crystal	space group	method	remark	result
Al3S4	C2/m	MACE-MPA-0 (machine-learned potential)	-	unit-cell volume 241.4 Å³; number of formula units Z 2
Al3Sc4N7	R3m	PET-OMAD-S (machine-learned potential)	-	volume of the unit cell (hexagonal axes, 42 atoms) 416.7 Å³
In3Au2Pd	R3m	PET-OMat-S (machine-learned potential)	-	unit cell volume (hexagonal axes) 417.0 Å³; number of atoms in the cell 18
ordered Ta0.5Nb0.5N	Imm2	PET-OMAD-S (machine-learned potential)	-	volume of the conventional unit cell 85.37 Å³; number of atoms in the cell 8
GeTiO3	Pm-3m	optB86b-vdW	-	cell volume (5 atoms) 57.76 Å³
ZrTiCa2O6	P4/mcc	rigid-ion Morse (force field)	-	unit cell volume (20 atoms) 246.6 Å³
TaLuSe4	P-4m2	revPBE	-	volume of the unit cell (6 atoms) 148.2 Å³
BaCaPb	Pnma	r²SCAN	-	cell volume V (Z = 4) 467.2 Å³
W3TaC4	Pm-3m	GGA-PBEsol	-	volume of the conventional unit cell 83.27 Å³; number of atoms in the cell 8; volume per atom 10.41 Å³
TaTi4C4	C2/m	r²SCAN	-	conventional cell volume (18 atoms) 207.4 Å³
In3Au3Ni3Ag	P3m1	GGA-PBEsol	-	unit cell volume (10 atoms) 171.8 Å³; volume per atom 17.18 Å³
Ga2Ni2Sr	Fddd	r²SCAN	-	cell volume (Z = 8) 746.0 Å³
C6H2B2Cl2O4	P-1	r2SCAN+D3(BJ)	-	cell volume (Z = 1) 204.7 Å³
AuPd2Sn2	Pmma	LDA	-	volume of the unit cell 183.5 Å³; number of atoms in the cell 10
Cu2SiO3	Cmc21	PET-OMAD-S (machine-learned potential)	doubtful	cell volume V (Z = 4) 310.6 Å³
PbNi5	R32	SevenNet-0 (machine-learned potential)	-	cell volume V (hexagonal axes, 18 atoms) 230.1 Å³; volume per atom 12.78 Å³
Rh12Er2Ge7	P-6	r²SCAN	-	unit cell volume (21 atoms) 324.9 Å³
Y2InScN4	Cm	GGA-PBEsol	-	cell volume 209.9 Å³; number of formula units Z 2; volume per atom 13.12 Å³
RuTlO3	R-3	r²SCAN	-	unit cell volume (hexagonal axes, Z = 6) 503.1 Å³
LiCaAsO4	Pnma	r²SCAN	-	unit cell volume 361.5 Å³; number of formula units Z 4; volume per atom 12.91 Å³
hafnium germanate	Cmmm	GGA-PBE	-	unit cell volume (12 atoms) 136.3 Å³
Ag2InScO4	P-3m1	GGA-PBE	-	unit cell volume (8 atoms) 117.5 Å³
AlNi6Ta	P4/mmm	HISS	-	unit cell volume 90.14 Å³; number of atoms in the cell 8
Cs2SbF5	Cmcm	PET-MAD-S 1.6 (machine-learned potential)	-	unit cell volume (32 atoms) 679.1 Å³; volume per atom 21.22 Å³